- CuAu-ordered Ga₂SbAs (space group P4̄m2): r²SCAN+rVV10 thermal expansion coefficient along the a axis at 300 K 6.7 ×10⁻⁶ K⁻¹, αb (300 K) 6.7 ×10⁻⁶ K⁻¹, linear thermal expansion coefficient along the c axis at 300 K 6.1 ×10⁻⁶ K⁻¹
- CuGa₂AsTe₂ (space group I4̄m2): r²SCAN+rVV10 thermal expansion coefficient along the a axis at 300 K 6.8 ×10⁻⁶ K⁻¹, αb (300 K) 6.8 ×10⁻⁶ K⁻¹, linear thermal expansion coefficient along the c axis at 300 K 10.3 ×10⁻⁶ K⁻¹
- LaCrTeO₆ (space group P3̄1c): r²SCAN+U thermal expansion coefficient along the a axis at 300 K 4.5 ×10⁻⁶ K⁻¹, αb (300 K) 4.5 ×10⁻⁶ K⁻¹, linear thermal expansion coefficient along the c axis at 300 K 1.7 ×10⁻⁶ K⁻¹
- manganese chromium sulfide MnCr₂S₄ (space group C2/m): r2SCAN thermal expansion coefficient along the a axis at 300 K 10.8 ×10⁻⁶ K⁻¹, αb (300 K) 9.7 ×10⁻⁶ K⁻¹, linear thermal expansion coefficient along the c axis at 300 K 8.5 ×10⁻⁶ K⁻¹
- LiBC (space group P6₃/mmc): r2SCAN thermal expansion coefficient along the a axis at 300 K 2.6 ×10⁻⁶ K⁻¹, αb (300 K) 2.6 ×10⁻⁶ K⁻¹, linear thermal expansion coefficient along the c axis at 300 K 23.0 ×10⁻⁶ K⁻¹
- YZnPO (space group R3̄m): r2SCAN thermal expansion coefficient along the a axis at 300 K 9.2 ×10⁻⁶ K⁻¹, αb (300 K) 9.2 ×10⁻⁶ K⁻¹, linear thermal expansion coefficient along the c axis at 300 K 12.7 ×10⁻⁶ K⁻¹
- TiTa2C3 (space group Immm): r2SCAN thermal expansion coefficient along the a axis at 300 K 6.4 ×10⁻⁶ K⁻¹, αb (300 K) 5.4 ×10⁻⁶ K⁻¹, linear thermal expansion coefficient along the c axis at 300 K 5.5 ×10⁻⁶ K⁻¹